Computed values

MgNb₂Ni₃ in P4/mmm, tetragonal by r2SCAN+rVV10 -> unit cell volume (Z = 1) 82.59 Å³
SiGe in Cc by PET-OMAD-S (machine-learned potential) -> unit cell volume 509.5 Å³, number of atoms in the cell 24
TaW2 in Fmmm by MACE-MPA-0 (machine-learned potential) -> unit cell volume 201.2 Å³, number of formula units Z 4
CdZnGe₂O₆ in C2/c, monoclinic by HSE06 -> unit cell volume 482.4 Å³, number of formula units Z 4
cristobalite-type GeO₂ in P4₁2₁2, tetragonal by PBEsol -> unit cell volume (Z = 4) 178.2 Å³, volume per atom 14.85 Å³
Ca₄PbTe₅ in I4/mmm, tetragonal by r²SCAN -> unit cell volume 661.3 Å³, number of formula units Z 2
Ru₄Al₃Ge in Pmmm, orthorhombic by SCAN+rVV10 -> unit cell volume 104.2 Å³, number of atoms in the cell 8, volume per atom 13.03 Å³
La₂MnSbO₇ in Imma, orthorhombic by r2SCAN+U -> unit cell volume (44 atoms) 593.6 Å³
ZnGeAsP in I2₁2₁2₁, orthorhombic by r²SCAN -> unit cell volume 338.6 Å³, number of formula units Z 4
K₂InTlI₆ in R3, rhombohedral by PBEsol -> unit cell volume (hexagonal axes, 30 atoms) 1306 Å³
AgCdNiF₆ in P3̄1c, trigonal by PBE+U -> unit cell volume (Z = 2) 253.3 Å³, volume per atom 14.07 Å³
Cs2HAuBr6 in I4/mmm by PBEsol -> unit cell volume (20 atoms) 636.7 Å³
NaTlBr₂Cl₂ in Cm, monoclinic by r2SCAN+D3(BJ) -> unit cell volume 336.8 Å³, number of atoms in the cell 12, volume per atom 28.07 Å³
ZnSnSi2O7 in C2 by PBEsol -> unit cell volume (Z = 2) 249.1 Å³
BaCaHf₂O₆ in I4̄2m, tetragonal by MACE-MPA-0+D3(BJ) (machine-learned potential) -> unit cell volume 275.1 Å³, number of formula units Z 2, volume per atom 13.76 Å³
CaHfN₂ in R3̄m, rhombohedral by r²SCAN -> unit cell volume (hexagonal axes, Z = 3) 156.0 Å³
TaMo₅HTe₈ in P1̄, triclinic by r²SCAN -> unit cell volume 745.8 Å³, number of formula units Z 2
Ni₃Cu in C2/m, monoclinic by EAM (force field) -> unit cell volume 88.86 Å³, number of formula units Z 2
WTa₅Ag₂ in P4̄m2, tetragonal by rMS-RPBEl -> unit cell volume 138.2 Å³, number of formula units Z 1
RbBiO₃ in Pmmm, orthorhombic by r2SCAN+rVV10 -> unit cell volume (Z = 1) 79.60 Å³
PbSe₂ in P3̄m1, trigonal by HSE06+D3 -> unit cell volume 73.41 Å³, number of formula units Z 1, volume per atom 24.47 Å³
Mg26BeSe27 in Fm-3m by B3LYP -> unit cell volume (216 atoms) 4514 Å³
MgLiCuSnSe₄ in I4̄, tetragonal by r²SCAN -> unit cell volume (16 atoms) 395.1 Å³
Mn₂CoGe in Imm2, orthorhombic by r²SCAN -> unit cell volume (Z = 2) 104.8 Å³
Cs2Pb2O3 in Cmcm by HSE06 -> unit cell volume (28 atoms) 777.6 Å³
InGa₂AlP₂N₂ in P2, monoclinic by MACE-MPA-0 (machine-learned potential) -> unit cell volume 132.7 Å³, number of atoms in the cell 8
Sr₃Al₂P₄ in C2/c, monoclinic by r2SCAN+rVV10 -> unit cell volume (Z = 4) 888.1 Å³, volume per atom 24.67 Å³
Sr₅S₄Se in C2/m, monoclinic by r²SCAN -> unit cell volume 564.5 Å³, number of formula units Z 2
PbAlO₃ in Pm3̄m, cubic by MACE-MPA-0 (machine-learned potential) -> unit cell volume 56.62 Å³, number of atoms in the cell 5, volume per atom 11.32 Å³
NaIrF₆ in R3̄m, rhombohedral by r²SCAN -> unit cell volume (hexagonal axes, Z = 3) 320.9 Å³
CdHgZnSe₃ in P3m1, trigonal by PET-OMat-S (machine-learned potential) -> unit cell volume 168.2 Å³, number of atoms in the cell 6, volume per atom 28.04 Å³
FeCoPtAu₅ in Pmm2, orthorhombic by EAM (force field) -> unit cell volume (8 atoms) 121.8 Å³